First-principles data

Compound	Symmetry	Case	experiment	Method	Remark	Result
awaruite (Ni$_{3}$Fe)	-	under biaxial strain of -1.2% in the (001) plane	-	EAM (force field)	-	lowest optical phonon at the zone centre (negative if imaginary) 205.7 cm⁻¹
V3Al	P4/mmm	-	-	HSE06 hybrid DFT	-	density of states within about 0.2 eV of the Fermi level 0.476 states/eV per atom; mean Fermi velocity 4.329 10⁵ m/s
InPSb (Sb content 18.75%)–GaAsSb (Sb content 87.5%) heterointerface grown on InAs$_{0.1875}$P$_{0.8125}$(001)	-	-	-	HSE06 with spin–orbit coupling	-	electron barrier from the first layer into the second 0.501 eV; hole barrier from the first layer into the second -0.681 eV; calculated first layer's gap 0.813 eV; calculated second layer's gap 0.632 eV
P213 CoSi(110) on P-43n Ag3PO4(110)	-	-	-	r2SCAN+rVV10	this method failed a lab check: work of separation	work of separation 2.06 J/m²
CaTiO$_{3}$	P2$_{1}$/c	-	CaTiO3 (orthorhombic, Pnma): density 4.1 g/cm³	r2SCAN meta-GGA	-	energy above hull 93 meV/atom; cohesive energy 6.41 eV/atom; density 3.51 g/cm³
Zn$_{8}$SeTe$_{7}$	P3m1	-	-	DFT (PBEsol)	-	shear modulus (Hill average) 23.91 GPa; Young's modulus (Hill average) 62.10 GPa; elastic constant C11 85.29 GPa; elastic constant C12 38.02 GPa; elastic constant C13 28.38 GPa
In$_{6}$AsSb$_{5}$	Pmm2	-	-	r2SCAN meta-GGA	-	density 5.574 g/cm³; mean distance to the nearest neighbour 2.776 Å; lattice constant a 4.585 Å; lattice constant b 13.79 Å; lattice constant c 6.469 Å; mean distance from the In site to its 4 nearest neighbours 2.809 Å
SiBr$_{2}$Cl	C2/m	at 2 GPa	-	BEEF-vdW	-	lowest optical phonon at the zone centre (negative if imaginary) 26.47 cm⁻¹
BeP$_{2}$ (101)	P4$_{1}$2$_{1}$2	terminated by BeP over P	-	r2SCAN meta-GGA	-	surface energy 1.3 J/m2
Ti6MnSb2	P-62m	-	-	DFT (PBEsol)	-	density of states within about 0.2 eV of the Fermi level 1.154 states/eV per atom
BaGdCuTe3	Cmcm	at 600 K	-	r2SCAN+rVV10	-	cubic forces at classical thermal displacements percent of harmonic 30; four phonon percent of heat carrying phonons scattering 22; tunnelling percent of conductivity 22
Bi2FeCrO6	R3	-	-	r2SCAN+U	-	formation energy -1.7 eV/atom
GaP–InGaP (In content 12.5%) heterointerface grown on GaP(001)	-	-	-	HSE06 with spin–orbit coupling	-	electron barrier from the first layer into the second -0.037 eV; hole barrier from the first layer into the second -0.076 eV; calculated first layer's gap 2.218 eV; calculated second layer's gap 2.106 eV
Mn$_{2}$Ni$_{5}$Zn$_{2}$	C2/m	-	-	r2SCAN meta-GGA	-	mean Bader charge (Mn) 0.63 e; mean Bader charge (Ni) -0.32 e; mean Bader charge (Zn) 0.18 e
IF$_{5}$	Cmc2$_{1}$	under biaxial strain of +1% in the (001) plane	-	HSE06+BSE	-	binding energy of the lowest direct exciton 2.951 eV; energy of the lowest bright exciton 3.657 eV; refractive index at 589 nm with excitons 1.602
Ca$_{8}$Au$_{2}$N$_{3}$	C2/m	-	-	r2SCAN meta-GGA	-	elastic constant (C46) -2.6 GPa
Y$_{5}$SiSe$_{4}$	I4/m	-	-	MACE-MPA-0 (machine-learned potential)	-	bulk modulus 71 GPa
YPt$_{3}$(100)/Mo(100) interface	-	-	-	r2SCAN+rVV10	-	work of separation 4.73 J/m²; shortest distance across 2.51 Å
RhIn/H-terminated diamond(111) Schottky contact	-	-	-	r2SCAN with HSE06 band edges	this method failed its lab check	electron barrier 4.81 eV; hole barrier 0.49 eV
SrZnSnSe$_{4}$	Pnnm	-	-	r2SCAN meta-GGA	-	formation energy -1.1 eV/atom
hexagonal LiZnSb	P63mc	-	-	r2SCAN meta-GGA	-	formation energy -0.5 eV/atom
Al$_{7}$P$_{6}$Sb	Cm	uniaxial strain ε = +0.75% along [010]	-	DFT (PBEsol)	-	volume 22 Å³/atom
MoB on In2AsP(001)	-	-	-	r2SCAN with HSE06 band edges	this method failed its lab check	electron barrier -0.02 eV; hole barrier 0.77 eV
cubic antiperovskite Mg$_{3}$AsN	-	p-type conduction	-	HSE06 with spin–orbit coupling	-	highest power factor over relaxation time (with a coefficient of at least 100 microvolt per K, 300 K) 4.9 ×10¹⁰ W/(m K² s); highest power factor over relaxation time (with a coefficient of at least 100 microvolt per K, 600 K) 20 ×10¹⁰ W/(m K² s)